First-principles data

alpha-quartz SiO2 in P3221, vacancy of O next to interstitial H by HSE06 => metastable (+/0) charge transition level above the VBM 5.19 eV, metastable (+/0) charge transition level below the CBM 2.60 eV, metastable (0/-) charge transition level above the VBM 5.19 eV, metastable (0/-) charge transition level below the CBM 2.59 eV
Cu6MgOF11 in P1, triclinic by r²SCAN => m(O) 0.37 μB
Zr6Fe2Pt in Immm, orthorhombic by r²SCAN => Fe–Fe nearest-neighbor distance 2.10 angstrom, shortest Zr–Fe bond length 2.56 angstrom, shortest Zr–Pt bond length 2.82 angstrom
Lu4Pt3GeO14 in R-3m, rhombohedral, no spin by r²SCAN+U => mean atomic volume 11 Å³/atom
Ir2CoGa in Fm-3m, cubic by HSE06 => theoretical energy gap 0.0 eV
Zr2TiS3Br3 in Pmmn, orthorhombic, wavelength: 633, thickness: 10 by r²SCAN+rVV10, for the best-conducting or the mean polarisation => energy of the lowest-lying plasmon mode for the most conducting or the mean polarization 2.01 eV
NaHgPO4 in Cmcm, electrons by HSE06+SOC => thermoelectric power at 300 K and a carrier density of 1e+18 cm⁻³ -388 uV/K, thermoelectric power at 300 K and a carrier density of 1e+19 cm⁻³ -199 uV/K, thermoelectric power at 300 K and a carrier density of 1e+20 cm⁻³ -61 uV/K
Cu2HgSiTe2Se2 in C2, Li on Hg's site, in the growth that favours it most by r²SCAN+rVV10 with HSE06 band edges => defect formation energy E^f for a mid-gap Fermi level 0.09 eV
BiAs2S4 in P1, triclinic by r²SCAN+rVV10 => mean atomic volume 25 Å³/atom
Sr3As2 in P-3m1, trigonal by r²SCAN+rVV10 => hole eff. mass (ab plane) 1.7 m_0, hole effective mass along [001] 0.19 m_0
HfTaGaC in P63mc, (0001) surface, slab: large by r²SCAN => O adsorption energy (r2SCAN) -3.757 eV
SrAlF6 in Fm-3m, cubic, +1.2% biaxial strain in the (001) plane by PBEsol => lowest zone-centre optic mode frequency (negative when imaginary) 46.17 cm-1